Calculated properties

formula; space group; case; method; remark; result; experiment
Mg30SnVO32; P4/mmm; -; r²SCAN+U; -; "VB effective density of states at 300 K 1.4e+20 per cm³; ΔE to next VB (same spin) 0.31 eV; energy separation between the spin-up and spin-down valence-band maxima 0.10 eV"; -
SiC; P3m1; -1% uniaxial strain along [1-100]; EV93; -; "direction-averaged hole mass mh (harmonic mean) 0.658 mₑ; median optical transition energy 7.621 eV"; unstrained SiC (α, hexagonal, P63mc): hole mass = 1 m_e
MgAlF5; C2/c; -; r²SCAN+SOC; -; "spin splitting ΔEVB 0.00 meV; valence-band spin-splitting constant 0.00 eV Å; spin splitting of the conduction band 0.00 meV; CB spin-splitting coefficient α 0.00 eV Å"; -
BaMg(SeO4)2; R-3; -; r²SCAN; -; mean atomic volume 14 Å3/atom; -
Ti4W; P2_1/m; -; r²SCAN; -; "total DOS at the Fermi energy calculated with SOC 1.24 per eV per atom; cohesive energy including spin-orbit coupling 5.17 eV/atom"; -
La6InGe2; P-62m; -; r²SCAN; -; mean atomic volume 31 Å3/atom; -
Bi3FeO7; P21; (100) surface, ending in 2 Bi over O, from the bulk band edges; HSE06; -; VBM depth below vacuum 5.3 eV; -
MoCoSi; P-62m; -; PBEsol; -; incompressibility 260 GPa; -
SbICl8; P41; -; r²SCAN+rVV10; -; "I quadrupolar coupling magnitude 2901 MHz; highest ν_NQR(I) 869 MHz"; -
Tl4UPu3Te8; R-3m; -; r²SCAN+rVV10; -; "convex hull distance ΔE_hull 0.0 meV per atom; cohesion energy 3.91 eV/atom; density 8.20 g/cm3"; -
ZrSe2S(001) surface; P2_1/m; -; the study of adsorption in HSE06+D4 (starting from r²SCAN+rVV10's structures); -; ΔE_ads(CO) at the HSE06-D4 level -0.13 eV; -
Ag2GaSbSe4; I-4; -; r²SCAN and r²SCAN+rVV10; -; "refractive index for light polarized perpendicular to the c axis 3.021; index of refraction for c-polarized light 3.108"; -
Sr3InN3; P63/m; -; r²SCAN; -; "density-of-states mass of conduction electrons 0.23 mₑ; conduction band effective density of states Nc at 300 K 2.7e+18 per cm³; gap to the next-higher conduction band 1.28 eV; mh* 1.4 mₑ; mh* (DOS) 4.9 mₑ; VB effective density of states at 300 K 2.7e+20 per cm³"; -
SbOF3; P-1; interstitial F; r²SCAN+rVV10 with HSE06 band edges; -; "zero-phonon energy for electron capture at a centre of charge 0 2.88 eV; Franck–Condon shift for electron capture at charge 0 2.56 eV"; -
WCo3Si4; R3; -; PET-OMat-S (machine-learned potential); -; frequency of the lowest Γ-point optical mode (negative values denote imaginary frequencies) 122.4 cm⁻¹; -
NbPtIn; F-43m; -; PET-OMat-S (machine-learned potential); -; mean atomic volume 21 Å3/atom; -
HfTi3P2; I4mm; -; PET-OMAD-S (machine-learned potential); -; incompressibility 151 GPa; -
BeZn4Te5; R3m; -; PBEsol; -; "direction-averaged hole mass mh (harmonic mean) 0.221 mₑ; GH 26.10 GPa; VRH-averaged elastic modulus E 67.10 GPa; elastic stiffness c11 90.87 GPa; elastic stiffness c12 34.33 GPa"; -
Ca5Sb3F; I4/mcm; holes; r²SCAN+SOC; The undoped crystal's own electrons and holes change the coefficient by 10 μV/K or more up to 10¹⁹ per cm³ at 900 K, and the second set's often at heavier doping and lower temperature too. Those values hang on the gap, and on giving electrons and holes the same relaxation time. r2SCAN usually makes a gap too narrow. HSE06 gives these bands a gap of 0.81 eV; "Seebeck coefficient α for a doping density of 1e+18/cm³ at 600 K 452 μV K⁻¹; Seebeck coefficient α for a doping density of 1e+19/cm³ at 600 K 268 μV K⁻¹; Seebeck coefficient α for a doping density of 1e+20/cm³ at 600 K 120 μV K⁻¹; Seebeck coefficient α for a doping density of 1e+21/cm³ at 600 K 49 μV K⁻¹"; -
Sr2MnNbO6; Pnma; -; r²SCAN+U; -; mean atomic volume 13 Å3/atom; -
Y3Au2; P4/mbm; -; r²SCAN; -; "volume-normalized absorption cross section of a small nanosphere in water (400–700 nm) 34 μm²/μm³; volume-normalized absorption cross section of a small nanosphere in water (700–1350 nm) 4.2 μm²/μm³"; -
KNiAsF6; P3; -; r²SCAN+U; -; magnetic moment 0.2 μB/atom; -
silver(I) iodide (AgI); Fm-3m; -; HSE06 with spin-orbit coupling; -; theoretical bandgap energy 1.4 eV; AgI (wurtzite, P63mc): band gap = 2.8 eV (300 K)
Sc3GaAlN5; R3m; -; PET-OMat-S (machine-learned potential); -; mean atomic volume 13 Å3/atom; -